Computed values

Formula, Space group, Theory, Largest atomic moment [μB], Magnetisation [T], Lead of parallel spins over the best other order [meV per magnetic atom]
Ni2Ga2O5, P2, r2SCAN+U, 1.68, 0.00, -69